First-principles data

When Sr$_{3}$Au$_{3}$In$_{8}$ in C2/m is calculated with r2SCAN, the modulus of rigidity (G) is 24.2 GPa, the Young's modulus (Y) is 63.1 GPa, the Poisson's ratio σ is 0.31, the D$_{calc}$ is 8.24 g cm⁻³, the inverse volume compressibility is 53.7 GPa and the universal anisotropy index A^U is 0.99.
When RbCrP$_{2}$Se$_{3}$S$_{4}$ in C2 is calculated with r²SCAN+rVV10, the modulus of rigidity (G) is 12.2 GPa, the Young's modulus (Y) is 31.0 GPa, the Poisson's ratio σ is 0.27, the D$_{calc}$ is 3.32 g cm⁻³, the inverse volume compressibility is 20.8 GPa and the universal anisotropy index A^U is 3.2.
When La$_{2}$Zn$_{5}$Si$_{3}$ in P4mm is calculated with r2SCAN, the modulus of rigidity (G) is 54.8 GPa, the Young's modulus (Y) is 136 GPa, the Poisson's ratio σ is 0.24, the D$_{calc}$ is 6.14 g cm⁻³, the inverse volume compressibility is 86.9 GPa and the universal anisotropy index A^U is 0.32.
We ran r²SCAN+U on ZnMnP$_{2}$O$_{7}$ in P2$_{1}$/c and found that its modulus of rigidity (G) is 51.8 GPa, its Young's modulus (Y) is 136 GPa, its Poisson's ratio σ is 0.32, its D$_{calc}$ is 3.90 g cm⁻³, its inverse volume compressibility is 120 GPa and its universal anisotropy index A^U is 0.50.